DFT results

According to r²SCAN, ScTiNi<sub>2</sub>Sn<sub>2</sub>(01-12) [R3m] (top layer ScTi, then 2 Ni and, on the other side, top layer 2 Sn, then 2 Ni) has a surface energy averaged over both terminations of 1.63 J m-2 and an isotropic part of the mean tensile surface stress of 0.3 N/m. According to HSE06, a thulium-on-tungsten antisite defect in TmAcWO<sub>6</sub> [P312] (remark: 4f levels left out) has a (-/0) level relative to the valence band maximum of 0.77 eV, a (-/0) level's depth below the conduction band minimum of 3.91 eV, a (3-/-) level relative to the valence band maximum of 1.81 eV and a (3-/-) level's depth below the conduction band minimum of 2.87 eV. According to r²SCAN, Rb<sub>2</sub>Ba<sub>2</sub>O [P6<sub>3</sub>/mmc] (wavelength: 633, thickness: 10) has a 633 nm reflectivity contrast between light polarizations of 14 points, an average 400–700 nm optical absorption per particle volume for a small spherical nanoparticle in water of 54.0 μm² per μm³, an average 700–1350 nm optical absorption per particle volume for a small spherical nanoparticle in water of 22.3 μm² per μm³ and a mean imaginary relative permittivity ε″ due to interband transitions in the 800–2500 nm range of 14.1. At the r²SCAN level, La4PdAu [P4/mcc] shows a volume dependence of the magnetic moment, ∂ln m/∂ln V of 0.40 and a hydrostatic bulk modulus of 47.5 GPa. According to r²SCAN, NdAsO<sub>4</sub> [I4<sub>1</sub>/a] (remark: 4f levels left out) has a first-order pressure coefficient of the electronic gap of 40.6 meV/GPa, a computed hydrostatic deformation potential of the gap (dE_g/dlnV) of -6.02 eV, a computed hydrostatic deformation potential of the lowest direct gap (dE/d ln V) of -6.02 eV and a hydrostatic bulk modulus of 148 GPa. At the r²SCAN level, SrCuAu<sub>11</sub> [C2/m] shows a plasma energy of 5.05 eV, an rms Fermi velocity ⟨v_F²⟩^(1/2) of 8.83 ×10⁵ m/s, a figure of merit ρ<sub>0λ</sub> of 18.1 ×10⁻¹⁶ Ω m², a smallest principal plasma frequency of 4.56 eV, a largest intraband plasma frequency of 5.46 eV and a ρ<sub>0λ</sub> along the best axis of 16.1 ×10⁻¹⁶ Ω m². At the r²SCAN level, BaLuCuFeO<sub>5</sub> [P4mm] (remark: not the ground state) shows a computed band gap of 0.0 eV. According to r2SCAN+rVV10, C17H16ClCuN3O2 [P21] has an E<sub>hull</sub> of 193 meV atom⁻¹, an E<sub>coh</sub> of 5.01 eV per atom and a calculated density of 1.63 g/cm^3. According to r²SCAN, NiAgAu [P4/nmm] has a plasma energy of 6.52 eV, an rms Fermi velocity ⟨v_F²⟩^(1/2) of 6.15 ×10⁵ m/s, a figure of merit ρ<sub>0λ</sub> of 10.0 ×10⁻¹⁶ Ω m², a smallest principal plasma frequency of 6.48 eV, a largest intraband plasma frequency of 6.54 eV and a ρ<sub>0λ</sub> along the best axis of 9.76 ×10⁻¹⁶ Ω m². At the r2SCAN+D3(BJ) level, ZrSn<sub>2</sub>Se<sub>6</sub> [R-3] shows a cell volume per atom of 26 Å³/atom. According to r²SCAN, CaCu6As2 [P4/mmm] has an elastic constant C<sub>11</sub> of 153 GPa, an elastic constant C<sub>12</sub> of 9.3 GPa, an elastic constant C<sub>13</sub> of 80.4 GPa, an elastic constant C<sub>33</sub> of 114 GPa, an elastic constant C<sub>44</sub> of 23.5 GPa and an elastic constant C<sub>66</sub> of 12.1 GPa. According to r2SCAN+rVV10, In<sub>6</sub>IrSe<sub>2</sub>S [P1] has a cell volume per atom of 27 Å³/atom. At the r2SCAN+U level, Ag2CuF5 [Pbam] shows an average Bader volume per Ag atom of 15.2 Å^3, an average Bader volume per Cu atom of 8.7 Å^3 and an average Bader volume per F atom of 11.6 Å^3. According to PET-OMat-S (machine-learned potential), GaAlAsSb [R3m] (+4.5% shear strain between [11-20] and [0001]) (remark: without LO-TO splitting) has a highest phonon wavenumber at q = 0 (without LO–TO splitting) of 351 cm⁻¹. At the r²SCAN level, Pd<sub>2</sub>AuBi<sub>2</sub> [Immm] shows an occupation n_6p per Bi atom of 3.1 and a centre of gravity of the occupied Bi 6p states with respect to the Fermi energy of -3.43 eV. According to r²SCAN, C14 PuOs<sub>2</sub> has a free-carrier plasma energy without interband screening of 2.90 eV, a minimum Drude plasma frequency over polarization directions of 2.63 eV, a ħω of the lowest plasmon of 15.55 eV, a −ε<sub>1</sub>/ε<sub>2</sub> at 633 nm of 0.03, a total solar absorptance of an opaque surface of 36 % and a daylight transmittance of a 10 nm film of 13 %.